Compound; Symmetry; Method; Incompressibility [GPa]
La3AgIn3Ge2; P-62m, no. 189; DFT-r2SCAN; 66